First-principles data

At the rigid-ion Morse (force field) level, NiCoO2 [R-3m] shows a unit cell volume (hexagonal axes) of 158.6 Å³ and a number of formula units Z of 3.